DFT results

rock-salt HgSe [Fm-3m] was studied in DFT-r2SCAN (remark: has imaginary modes), where its largest imaginary phonon frequency equals -80 cm-1 and its highest phonon frequency ω_max equals 158 cm-1.
BaRuF6 [R-3m] was studied in DFT-r2SCAN (remark: has imaginary modes), where its largest imaginary phonon frequency equals -57 cm-1, its highest phonon frequency ω_max equals 649 cm-1 and its maximum ω_LO(Γ) equals 645 cm-1.